DFT results

| Compound | Symmetry | Functional | Mean Bader charge (Pt) [e] | Mean Bader charge (Au) [e] | Mean Bader charge (Zn) [e] |
|---|---|---|---|---|---|
| tetragonal PtAu2Zn | P4mm | r²SCAN | -0.41 | -0.13 | 0.67 |